wurtzite InSb by HSE12s → calculated VBM–CBM gap 0.34 eV [observed: InSb (zincblende, F-43m): band gap = 0.18 eV (298 K)]
Sc$_4$Co$_3$Au (space group P4/mmm) by r2SCAN meta-GGA → calculated VBM–CBM gap 0.00 eV
BaSrYBiO$_6$ (space group F$\bar{4}$3m) by HSE06 hybrid DFT → calculated VBM–CBM gap 3.97 eV
CsCdAuS$_2$ (space group Cmme), geometry from r2SCAN plus rVV10 nonlocal correlation by DD-r2SCANH with spin-orbit coupling → calculated VBM–CBM gap 3.60 eV [observed: CsCdAuS2 (phase not stated): band gap = 3.0 eV]
ZnSe by mBEEF → calculated VBM–CBM gap 1.93 eV [observed: band gap = 2.6 eV (300 K)]
OsN$_2$ (space group Pnnm) by HSE06 hybrid DFT → calculated VBM–CBM gap 0.00 eV
La3CuZrS7 (space group P63) by HSE06 hybrid DFT → calculated VBM–CBM gap 2.83 eV
CaEuAuAs (space group F$\bar{4}$3m) by HSE06 hybrid DFT → calculated VBM–CBM gap 0.23 eV